Formula & Symmetry & System & Method & Remark & Result & observed \\
\hline
GeSi5N8 & Pm & +1.5% biaxial strain in the (001) plane & GFN1-xTB (tight binding) & - & hole eff. mass (directional harmonic avg.) 1.834 m₀; total energy per atom referenced to zero strain 5.123 meV per atom; mean in-plane stress σ∥ (positive = tensile) 4.667 GPa & - \\
Pt & Fm-3m & - & PBEsol & - & bulk modulus 293 GPa & bulk modulus = 279 GPa \\
PbSn2La & P4/mmm & - & LDA & - & bulk modulus 66 GPa & - \\
NaBaVO4 (sodium barium orthovanadate) & Cc & - & r2SCAN+rVV10 & - & calculated Eg 4.38 eV & - \\
TiThO4 & I41/amd & - & r2SCAN & - & D_calc 6.38 g/cm³; formation energy with respect to competing phases 32 meV per atom; atomisation energy per atom 7.37 eV atom⁻¹ & - \\
rock-salt tin arsenide & - & -1% uniaxial strain along [001] & r2SCAN & - & near-Fermi-level density of states (DOS, window half-width ≈ 0.2 eV) 0.302 states/eV per atom; mean carrier speed at the Fermi energy 15.28 10⁵ m/s; ħω_p (directional average) 8.827 eV; free-carrier plasma energy in the ab plane 8.739 eV; c-axis unscreened plasma energy 9.001 eV; bulk resistivity × MFP, directional mean 9.628 10⁻¹⁶ Ω m² & - \\
Mo3Mn3O8 & R3m & - & r2SCAN & - & mean atomic volume 11.4 Å3/atom & - \\
MnCaF6 & R-3 & - & r2SCAN+U & - & D_calc 3.14 g/cm³ & density = 3.07 g/cm³ (LiSbF6 type, powder, X-ray density) \\
AlMgSi & P4/nmm & - & PBEsol & - & wavenumber of the lowest-lying optical phonon at the Brillouin zone centre (negative if imaginary) 131.2 1/cm; phonon-limited in-plane resistivity ρab at 300 K 8.019 μΩ·cm; phonon contribution to the c-axis resistivity at 300 K 19.17 μΩ·cm & - \\
Lu (lutetium) & P63/mmc & at 0.5 GPa & PET-OMAD-S (machine-learned potential) & without LO-TO splitting & top zone-centre optical mode 114 1/cm & - \\
Na2B2F4H4 & C2 & - & r2SCAN & - & mean atomic volume 10.4 Å3/atom & - \\
CuS (copper(II) sulfide) & F-43m & - & r2SCAN & - & D_calc 4.59 g/cm³; formation energy with respect to competing phases 14 meV per atom; DOS at the Fermi level 0.83 per eV per atom & CuS (hexagonal, P63/mmc): density = 4.6 g/cm³ (298 K) \\